First-principles data

| Formula | Space group | Method | Result |
|---|---|---|---|
| Gd₂Ca | Fd3̄m, cubic | DFT (PBE) | unit cell volume (Z = 8) 884.4 Å³; volume per atom 36.85 Å³ |
| AlOsKH₆ | P312, trigonal | DFT (PBEsol) | cell volume V (Z = 1) 103.0 Å³ |
| SnPbO₃ | P4/mbm, tetragonal | vdW-DF-cx | cell volume (Z = 2) 139.1 Å³ |
| rock-salt ZrC | - | rev-vdW-DF2 | unit cell volume (Z = 4) 104.7 Å³ |